First-principles data

| crystal | space group | theory | result |
|---|---|---|---|
| trigonal Sr$_2$LaF$_7$ | P3m1, #156 | DFT-r2SCAN | refractive indices for light polarised (across c) 1.563; refractive indices for light polarised (along c) 1.542 |
| rhombohedral La$_2$Rh$_3$Ni | R$\bar{3}$m, #166 | MACE-MPA-0 (machine-learned potential) | lowest optical phonon at the zone centre (negative if imaginary) 72.86 cm⁻¹ |